formula; method; remark; AF thermal conductivity at 600 K [W/(m·K)]
amorphous Si82H18 (ρ = 2.341 g/cm³); r2SCAN+rVV10; "a learned potential made the glass; this method failed its lab check; its conductivities tend to be low"; 0.702